Calculated properties

Formula & Space group & Theory & Result \\
\hline
Bi$_{2}$GeSe$_{4}$ & R3m, rhombohedral & r2SCAN+rVV10 & effective mass of holes in the a–b plane 0.64 mₑ; effective mass of holes in the c direction 1.3 mₑ \\
RbNa$_{2}$TaSe$_{4}$ & I$\bar{4}$2m, tetragonal & r2SCAN+rVV10 & effective mass of holes in the a–b plane 1.8 mₑ; effective mass of holes in the c direction 1.2 mₑ \\
CsLiMnS$_{2}$ & I$\bar{4}$m2, tetragonal & r2SCAN & effective mass of holes in the a–b plane 1.4 mₑ; effective mass of holes in the c direction 1.3 mₑ \\
Sc$_{2}$CrHfS$_{6}$ & R3, rhombohedral & r2SCAN & effective mass of holes in the a–b plane 6.2 mₑ; effective mass of holes in the c direction 3.3 mₑ \\
Pb$_{2}$HgO$_{2}$(SO$_{4}$) & P$\bar{1}$, triclinic & r2SCAN+rVV10 & effective mass of holes at 11° to the c-axis 1.4 mₑ; m$_{h}$ at 11° to [100] 3.2 mₑ; m$_{h}$* (3° from b*) 23 mₑ \\
MgCoSi$_{2}$O$_{6}$ & Pbca, orthorhombic & r2SCAN+U & hole effective mass along the a axis 20 mₑ; effective mass of holes in the c direction 22 mₑ \\
Pd$_{2}$Se$_{3}$ & Pmmn, orthorhombic & r2SCAN+rVV10 & hole effective mass along the b axis 0.20 mₑ; effective mass of holes in the c direction 2.9 mₑ; hole effective mass along the a axis 5.4 mₑ \\
NiMn$_{3}$O$_{8}$ & R$\bar{3}$m, rhombohedral & r2SCAN+U+rVV10 & effective mass of holes in the a–b plane 2.9 mₑ; effective mass of holes in the c direction 18 mₑ \\
lanthanum sulfide & Pnma, orthorhombic & r2SCAN+rVV10 & effective mass of holes in the c direction 0.93 mₑ; hole effective mass along the a axis 0.98 mₑ; hole effective mass along the b axis 1.7 mₑ \\
Cs2InTiCl6 & Immm & r2SCAN+U+rVV10 & hole effective mass along the b axis 1.6 mₑ; hole effective mass along the a axis 1.7 mₑ; effective mass of holes in the c direction 1.8 mₑ \\
Cs$_{2}$TcI$_{4}$Br$_{2}$ & C2/m, monoclinic & r2SCAN+rVV10 & hole effective mass along the b axis 0.57 mₑ; m*$_{h}$ (26° off [101]) 0.95 mₑ; m*$_{h}$ (12° off [10$\bar{1}$]) 42 mₑ \\
KVCl$_{3}$ & P6$_{3}$/mmc, hexagonal & r2SCAN+U+rVV10 & effective mass of holes in the a–b plane 9.2 mₑ; effective mass of holes in the c direction 7.6 mₑ \\